Simulation summary

* BaSrMgWO$_6$ (No. 129): HSE net moment 0.00 μB/formula unit
* SnF$_2$ (No. 107): r²SCAN net moment 0.00 μB/formula unit
* L10 PdCd: r²SCAN net moment 0.00 μB/formula unit
* Sc$_2$Al (No. 194): r²SCAN+D4 net moment 0.77 μB/formula unit
* Tl2MnSiO5 (P4/nmm): r²SCAN net moment 0.00 μB/formula unit
* TcSi$_{22}$O$_{44}$(PO$_4$) (No. 5): r²SCAN (remark: the magnetic order is undecided) net moment 4.00 μB/formula unit
* chalcopyrite ZnSnAs2 (I-42d): r²SCAN net moment 0.00 μB/formula unit
* CoNi$_2$P (No. 81): r²SCAN+rVV10 (remark: the magnetic order is undecided) net moment 0.81 μB/formula unit
* SrCo3O6 (C2): r²SCAN+U net moment 0.00 μB/formula unit
* MgH$_3$SCl$_3$ (No. 160): r²SCAN net moment 0.00 μB/formula unit
* LiLu$_4$FeO$_8$ (No. 65): PBE+U net moment 0.00 μB/formula unit
* MgPtCuIn (No. 216): r²SCAN net moment 0.00 μB/formula unit
* WPN (P3m1): HSE net moment 0.00 μB/formula unit
* VNiRhGa (No. 119): r²SCAN net moment 1.02 μB/formula unit
* orthorhombic Al$_2$Mo$_3$O$_{12}$: r²SCAN+U net moment 0.00 μB/formula unit
* Y$_4$Mg$_3$Co$_2$ (No. 10): r²SCAN net moment 0.00 μB/formula unit
* HgBe$_3$Te$_4$ (No. 5): HSEsol net moment 0.00 μB/formula unit
* TlOsO$_3$ (No. 148): vdW-DF-cx net moment 0.00 μB/formula unit
* Ce$_4$O$_3$Cl$_4$ (No. 25): r²SCAN+U net moment 2.00 μB/formula unit
* LuMn2GaGe (I4mm): r²SCAN net moment 0.00 μB/formula unit
* Nd$_2$Ag$_2$InSn (No. 156): r²SCAN+rVV10 (remark: 4f moments left out) net moment 0.00 μB/formula unit
* Np$_2$AsP (No. 123): OFR2 (remark: another spin order may be lower) net moment 7.73 μB/formula unit
* Ba$_6$IrPt (No. 146): r²SCAN net moment 0.00 μB/formula unit
* Rb$_2$NaAmF$_6$ (No. 87): r²SCAN net moment 6.0 μB/formula unit